formula	space group	functional	remark	bulk-to-shear modulus ratio	speed of longitudinal sound waves [km s⁻¹]	transverse sound velocity [km s⁻¹]	average acoustic velocity [km s⁻¹]	TD [K]	κ_min [W/(m·K)]
In4SiS4	Cc	r2SCAN+rVV10	-	2.25	2.92	1.54	1.73	175	0.39
LaSbS3	P21/c	r2SCAN+rVV10	-	1.72	3.38	1.93	2.15	217	0.46
LaCu4Au8	I4/mmm	r²SCAN	metallic, and in good metals electrons carry most of the heat	4.40	3.42	1.43	1.62	187	0.53
SrTiGe2O7	C2	r²SCAN	-	2.01	6.59	3.60	4.02	511	1.4
La2VIr4Si3	P-4m2	r²SCAN	metallic, and in good metals electrons carry most of the heat	2.36	4.93	2.57	2.87	328	0.82
LaY5As6	C2/m	r2SCAN+rVV10	metallic, and in good metals electrons carry most of the heat	1.48	5.22	3.12	3.45	350	0.74
Y4RuPd2	R-3m	r²SCAN	metallic, and in good metals electrons carry most of the heat	2.30	4.28	2.25	2.51	261	0.60
Y3AuO6	P-1	r²SCAN	-	2.22	5.99	3.18	3.55	443	1.2
NbFe4Au	F-43m	r²SCAN	metallic, and in good metals electrons carry most of the heat	2.09	5.03	2.72	3.03	379	1.0
LiSrBi	Pnma	r2SCAN+rVV10	-	1.26	3.42	2.12	2.34	228	0.46
Sr3GaRhO6	R-3c	r²SCAN	-	1.89	5.96	3.32	3.70	465	1.3
BaMnS3	Pnma	r²SCAN	-	2.43	4.05	2.09	2.34	246	0.57